Formula; Space group; Theory; Result
WLiRbO₄; No. 82; r2SCAN0; cell volume (14 atoms) 258.4 Å³
ordered Sn₀.₅Si₀.₅C₃; No. 156; r2SCAN; "volume of the unit cell 74.87 Å³; number of atoms in the cell 8; volume per atom 9.358 Å³"
cubic CdCsCl₃; -; PBEsol; unit cell volume (Z = 1) 140.3 Å³
InAg₂Sr₄; No. 166; r2SCAN; "volume of the conventional unit cell (hexagonal axes) 734.2 Å³; number of atoms in the cell 21"
AgCsO₂; No. 47; SevenNet-l3i5+D3(BJ) (machine-learned potential); "volume of the unit cell 79.63 Å³; number of formula units Z 1; volume per atom 19.91 Å³"
sulphotsumoite (Bi₃Te₂S); -; r2SCAN+D3(BJ); "cell volume 386.5 Å³; number of formula units Z 2"
In2BiSe; R-3m; r2SCAN; "unit cell volume (hexagonal axes) 334.2 Å³; number of atoms in the cell 12"
ScAsO₄; No. 82; CHGNet 0.3.0 (machine-learned potential); "unit cell volume 264.9 Å³; number of formula units Z 2"
SnPtMgLi; No. 216; PBEsol; "conventional cell volume 264.3 Å³; number of formula units Z 4; volume per atom 16.52 Å³"
GaAl2BP4; R3m; PET-OMat-S (machine-learned potential); "volume of the conventional unit cell (hexagonal axes) 445.1 Å³; number of atoms in the cell 24"
Co₃Ru₃WTa; No. 99; SevenNet-0 (machine-learned potential); volume of the conventional unit cell (Z = 1) 107.0 Å³
MgY2; P4/mmm; PBEsol; "unit cell volume (6 atoms) 168.4 Å³; volume per atom 28.06 Å³"
TlYSe2; R-3m; r2SCAN+rVV10; "unit cell volume (hexagonal axes) 342.7 Å³; number of formula units Z 3; volume per atom 28.56 Å³"
MgBaAsH; No. 156; PET-MAD-S 1.6 (machine-learned potential); unit cell volume (4 atoms) 90.46 Å³
GeSi7; I213; r2SCAN+rVV10; volume of the conventional unit cell (64 atoms) 1299 Å³
RuCs₂O₂Cl₄; No. 139; r2SCAN; "unit cell volume (18 atoms) 527.0 Å³; volume per atom 29.28 Å³"